C6H8N2O2 in P2_1/c, (010) biaxial strain, ε∥ = +2%, ε⊥ = 0 / HSE06+D3 / average nearest-neighbour interatomic distance: 1.162 Å / shortest O–neighbor distance in the first coordination shell: 1.286 Å / longest O bond length in the first coordination shell: 1.286 Å
Sr3In2Ge4 in C2/m, on the lattice of Ba3In2Ge4 / DFT (r2SCAN) / average nearest-neighbour interatomic distance: 2.911 Å / mean first-shell distance at the Sr site: 3.488 Å
Hf2Pt2TlSb in I-42d, at the lattice parameters of Hf2Pt2AlSb / DFT (r2SCAN) / average nearest-neighbour interatomic distance: 2.695 Å / ⟨d⟩ from the Tl site to its 4 NNs: 2.764 Å
LuPt2Si2 in I4/mmm, at the lattice parameters of LuCr2Si2 / DFT-PBEsol / average nearest-neighbour interatomic distance: 2.443 Å / ⟨d⟩ from the Pt site to its 8 NNs: 2.556 Å
ordered In0.75Ga0.25Se0.5S0.5 in Pm, 2D sheet, 1 monolayer / r²SCAN+D3(BJ) / average nearest-neighbour interatomic distance: 2.493 Å / thickness t measured between outermost atomic centres: 5.304 Å / lattice parameter a: 3.855 Å / lattice constant b: 6.705 Å
ordered CdS0.5Se0.5 in R3m, (0001) biaxial strain, ε∥ = +3%, ε⊥ = 0 / DFT (r2SCAN) / average nearest-neighbour interatomic distance: 2.622 Å / shortest S–neighbor distance in the first coordination shell: 2.582 Å / longest S bond length in the first coordination shell: 2.637 Å
YLuAu4O8 in I-4, at the lattice parameters of YLuCu4O8 / DFT (r2SCAN) / average nearest-neighbour interatomic distance: 2.039 Å / ⟨d⟩ from the Au site to its 4 NNs: 2.015 Å
WReS4 in Cm, 2D sheet, 2 ML / r²SCAN+D3(BJ) / average nearest-neighbour interatomic distance: 2.386 Å / thickness t measured between outermost atomic centres: 9.399 Å / mean interlayer distance: 6.171 Å